{"compound": "Sc4Co5RhSn4", "space_group": "Pm", "method": "PET-OMat-S (machine-learned potential)", "unit cell volume (14 atoms) [Å³]": 237.6}
{"compound": "TaLi3S4", "space_group": "P2/c", "method": "DFT-r2SCAN", "unit cell volume [Å³]": 273.9, "number of atoms in the cell": 16}
{"compound": "inverse perovskite InEr3N", "method": "DFT-PBEsol", "cell volume V (Z = 1) [Å³]": 107.7}
{"compound": "Suzuki-type MnNa6Cl8", "method": "MACE-MPA-0 (machine-learned potential)", "cell volume V [Å³]": 1464, "number of atoms in the cell": 60}